Simulation summary

ZnTe doped to 10^18.3 cm⁻³ with arsenic, grown at 1000 °C in 10^−1 bar of hydrogen with the anion chemical potential a fraction 0.45 of the way from the anion-poor to the anion-rich limit, and subsequently annealed at 500 °C; HSE (33% exact exchange) defect energies in mass action; log₁₀(p/cm⁻³): 18.13
Ge₂Se₃Sr [#164]; r2SCAN+rVV10; minimum optical phonon frequency at q = 0: -71 cm-1; highest phonon frequency at Γ with the non-analytical term correction: 208 cm-1